1. trigonal HgAlSI [P3m1]: HSE06+D3 theoretical electronic band gap 1.50 eV
2. cubic Mn5PdS8 [F-43m]: hybrid DFT (HSE06) theoretical electronic band gap 0.00 eV
3. orthorhombic LaYAg2 [Amm2]: r2SCAN+SOC theoretical electronic band gap 0.00 eV
4. trigonal NbWSSe3 [P3m1], at 4 GPa: r2SCAN+D3(BJ) theoretical electronic band gap 0.00 eV